Computed values

We ran r2SCAN meta-GGA on orthorhombic scandium tungstate and found that its Vzz(Sc) is 0.46 ×10²¹ V/m², its ηQ(Sc) is 0.29, its modulus of the scandium nuclear quadrupole coupling e²Qq/h is 2.45 MHz and its highest pure quadrupole resonance frequency of scandium is 0.520 MHz.
When barium hafnium titanium oxide (Ba8HfTi7O24) (space group I4mm, No. 107) is calculated with r2SCAN meta-GGA, the Ps is 33.1 μC/cm², the upper-bound estimate of the polarization reversal barrier Eb is 4.9 meV per atom, the polar double-well depth (upper bound) is 4.9 meV per atom, the upper limit of the intrinsic coercive field is 2.8 MV/cm and the excess energy of the non-polar reference phase over the polar crystal is 4.9 meV per atom.
When SrIr2SiAs (space group I4mm, No. 107) is calculated with r2SCAN meta-GGA, the hyperbolic spectral bandwidth Δ(ħω) is 0.00 eV and the interband ε2 averaged over 800–2500 nm is 22.
We ran r2SCAN+rVV10 on yttrium manganese indium selenide (YMnInSe3) (space group Cmcm, No. 63) and found that its average volume per atom is 26.5 Å^3/atom.
We ran r2SCAN meta-GGA on the (11-20) surface plane of Ir-Co-Ni compound IrCo4Ni3 (space group P3m1, No. 156) (6.3 Å thick film) and found that its γ_surf is 2.43 J m-2.
When the (100) surface plane of Mo-Ni compound MoNi8 (space group I4/mmm, No. 139) (7.4 Å thick film) is calculated with DFT (PBEsol), the net magnetic moment μ is 0.25 μB per atom.
We ran r2SCAN+rVV10 on Ba2TeS (space group R-3m, No. 166) and found that its centroid of the Ba-projected phonon DOS is 85 cm^-1, its centroid of the Te-projected phonon DOS is 88 cm^-1 and its centroid of the S-projected phonon DOS is 163 cm^-1.
When the hexagonal AuSn(10-10)/tetragonal ZnSnAs2(110) interface is calculated with r2SCAN+rVV10, the shortest distance across the interface is 2.59 Å and the interface dipole barrier is -0.31 eV.
We ran HSE06 hybrid DFT on the (100) surface of Bi4Ge3O12 (space group I-43d) (ending in half a plane of Ge over 2 O, from the bulk band edges) and found that its surface electron affinity χ is 2.09 eV.
When C18H15Cl2NO3 (space group P-1) is calculated with r2SCAN+rVV10, the 2p orbital population per N atom (occupied states) is 3.5, the N 2p-band center vs. VBM (occupied states) is -3.23 eV, the 3p orbital population per Cl atom (occupied states) is 5.1 and the Cl 3p-band center vs. VBM (occupied states) is -3.03 eV.
When SrB2Se4 (space group Cc) is calculated with r2SCAN meta-GGA, the VB1–VB2 splitting is 0.19 eV.
We ran r2SCAN+rVV10 on Fr2TlBr4 (space group I4/mmm) and found that its interband imaginary permittivity ε″ at 3 eV is 0.57 and its interband imaginary permittivity ε″ at 5 eV is 0.27.
We ran r2SCAN+rVV10 on Sn4TeS3 (space group Pm) and found that its ΔHf is -0.43 eV atom⁻¹.
When Y2H2Te3Se (space group Pm, No. 6) is calculated with PET-OMAD-S+D3(BJ) (machine-learned potential) (remark: doubtful: it relaxed to a cell whose proportions differ from the given one's by over 8%), the bulk modulus is 29 GPa.
When the Co-Cu compound Co4Cu5 (space group I4/mmm, No. 139) is calculated with MACE-MPA-0 (machine-learned potential), the ΔHf is 0.15 eV atom⁻¹.
When zirconium vanadium oxide (ZrVO3) (space group R3c, No. 161) is calculated with r2SCAN+U, the mass density is 5.35 g/cm3 and the ΔE vs. competing phases is 35 meV per atom.
When the (111) surface plane of Nb-Pt compound Nb2Pt (space group P4_2/mnm, No. 136) is calculated with r2SCAN meta-GGA, the γ_surf is 2.63 J m-2.
When the Y-Zr-Co compound YZrCo4 (space group F-43m, No. 216) is calculated with r2SCAN meta-GGA, the site-averaged Co spin moment (incl. induced contributions) is 0.89 μB.
We ran r2SCAN meta-GGA on AgIrO2 (space group R-3m) and found that its mass density is 10.37 g/cm3, its ΔE vs. competing phases is 220 meV per atom and its atomization energy per atom is 4.41 eV atom⁻¹.
When hafnium telluride (HfTe) (space group I4_1md, No. 109) is calculated with DFT (PBEsol), the lowest optical-branch frequency at the BZ center (negative for an imaginary mode) is 94.14 cm^-1.
We ran r2SCAN meta-GGA on ruthenium niobium nitride (RuNbN) (space group P4/nmm, No. 129) and found that its ΔHf is -0.69 eV atom⁻¹.
We ran r2SCAN+rVV10 on C11H21N2O5P (space group P21) and found that its electron effective mass along a is 2.8 m0 and its effective electron mass in the b direction is 36 m0.
We ran HSE06 hybrid DFT on the point defect F_Se in rubidium palladium selenide (Rb2Pd3Se4) (space group Fddd, No. 70) and found that its (1+/0) defect level above the top of the valence band is 0.79 eV, its (1+/0) defect level below the bottom of the conduction band is 0.84 eV, its (0/1−) defect level above the top of the valence band is 1.57 eV and its (0/1−) defect level below the bottom of the conduction band is 0.06 eV.
We ran r2SCAN meta-GGA on the (01-12) surface of Ti8C4O3 (space group R-3m) (remark: on the Ti4C2O side of (01−12), with the saddle 0.14 eV below the gas) and found that its NH3 dissociation barrier starting from the gas-phase molecule at the r2SCAN level is 0.00 eV.
We ran r2SCAN meta-GGA on the Mo-Fe compound Mo2Fe (space group I4/mcm, No. 140) and found that its lightness (L*) is 82, its CIE 1976 a* coordinate is 1, its CIE 1976 b* coordinate is 1 and its C* value in CIELAB color space is 1.
We ran r2SCAN meta-GGA on ZrPt9Sb2 (space group P4/mmm) and found that its average volume per atom is 16.8 Å^3/atom.
When Sc6Sb2Te3Se (space group C2/m, No. 12) is calculated with r2SCAN meta-GGA, the Vzz(Sb) is 1.47 ×10²¹ V/m², the ηQ(Sb) is 0.23, the modulus of the antimony nuclear quadrupole coupling e²Qq/h is 19.4 MHz, the highest pure quadrupole resonance frequency of antimony is 5.75 MHz, the Vzz(Se) is 2.52 ×10²¹ V/m² and the ηQ(Se) is 0.81.
When wurtsalt ZnZrN2 (space group P3m1, No. 156) is calculated with r2SCAN meta-GGA, the powder d_eff is 10.9 pm/V, the maximum SHG coefficient d for parallel pump and harmonic polarizations is 15.0 pm/V and the Miller δ is 0.033 pm/V.
When potassium lithium arsenide (KLi2As) (space group Pmmn, No. 59) is calculated with r2SCAN meta-GGA, the ratio of bulk modulus to shear modulus is 1.53, the longitudinal wave velocity is 4.22 km/s, the vt is 2.50 km/s, the average acoustic velocity is 2.76 km/s, the Debye temperature (ΘD) is 288 K and the minimal lattice thermal conductivity (k_min) is 0.63 W m-1 K-1.
When the Sr-Cu-Zn compound Sr2Cu3Zn (space group Fmmm, No. 69) is calculated with r2SCAN meta-GGA, the bulk modulus is 48 GPa.
When HoMn12 (space group I-4m2) is calculated with r2SCAN meta-GGA, the interband ε2 averaged over 800–2500 nm is 34.
When PtIn2GeO6 (space group R3, No. 146) (uniaxial [0001] strain of +1.2%) is calculated with HISS+SOC (remark: doubtful: the cell isn't fully relaxed), the average volume per atom is 11.8 Å^3/atom.